Computed values

| Compound | Space group | Method | Result |
|---|---|---|---|
| rhombohedral Al₂CuY | R3̄m | DFT (r2SCAN) | unit cell volume (hexagonal axes, 36 atoms) 644.8 Å³ |
| monoclinic Cu₂GeTe₃ | Cc | DFT (PBE) | unit cell volume (Z = 4) 687.9 Å³; volume per atom 28.66 Å³ |
| hexagonal In₃Ni₂Y | P6/mmm | DFT (r2SCAN) | unit cell volume (Z = 1) 116.8 Å³ |
| monoclinic BePO₂N | Cm | DFT (r2SCAN) | unit cell volume 101.3 Å³; number of formula units Z 2 |
| cubic K₂S | Fm3̄m | vdW-DF2 | unit cell volume 412.9 Å³; number of formula units Z 4 |
| Eu3Ga8 | Immm | DFT (r2SCAN) | unit cell volume (22 atoms) 482.7 Å³ |
| monoclinic CuCa₂Ge₂ | C2/m | DFT (PBEsol) | unit cell volume 413.8 Å³; number of formula units Z 4 |
| tetragonal SiZrO₄ | P4̄m2 | MACE-MPA-0 (machine-learned potential) | unit cell volume (Z = 1) 63.75 Å³ |